{"formula": "strontium yttrium copper silicide SrYCuSi₃", "sg": "Fmmm", "xc": "r2SCAN", "bare plasma frequency ωpl [eV]": 3.25, "√⟨v_F²⟩ [×10⁵ m/s]": 4.57, "ρ0 × λ [×10⁻¹⁶ Ω m²]": 22.7, "minimum plasma frequency [eV]": 2.42, "maximum plasma frequency [eV]": 3.90, "ρ × λ (best axis) [×10⁻¹⁶ Ω m²]": 15.5}